Calculated properties

Lu₅Si₃/Si(100), with Li segregation by r2SCAN meta-GGA => interface energy per unit area 0.79 J m⁻²